Calculated properties

According to r²SCAN, BiP3O9 (space group C2221) (remark: has imaginary modes) has a most imaginary phonon frequency of -33 1/cm, an ω_max of 1357 1/cm and a frequency of the highest longitudinal optical (LO) mode at the Γ point of 1352 1/cm.
According to r2SCAN+U, double perovskite Sr₂FeIrO₆ (space group No. 12) (remark: has imaginary modes) has a most imaginary phonon frequency of -30 1/cm.
According to r²SCAN, SrBiTeO6 (space group P-31c) (remark: has imaginary modes) has a most imaginary phonon frequency of -75 1/cm.
At the r²SCAN level, AgAl(SO₄)₂ (space group No. 12) (remark: has imaginary modes) shows a most imaginary phonon frequency of -42 1/cm, an ω_max of 1303 1/cm and a frequency of the highest longitudinal optical (LO) mode at the Γ point of 1303 1/cm.
According to r²SCAN, melilite-type Ca₂MgSi₂O₇ (remark: has imaginary modes) has a most imaginary phonon frequency of -26 1/cm, an ω_max of 1095 1/cm and a frequency of the highest longitudinal optical (LO) mode at the Γ point of 1095 1/cm.
According to r²SCAN, La₂IrCuAs₂O₂ (space group No. 115) (remark: has imaginary modes) has a most imaginary phonon frequency of -26 1/cm and an ω_max of 499 1/cm.
At the r2SCAN+rVV10 level, Bi₂Ge₃Te₆ (space group No. 166) (remark: has imaginary modes) shows a most imaginary phonon frequency of -72 1/cm and an ω_max of 160 1/cm.
At the r2SCAN+U level, BaMgNiF₆ (space group No. 163) (remark: has imaginary modes) shows a most imaginary phonon frequency of -14 1/cm and an ω_max of 530 1/cm.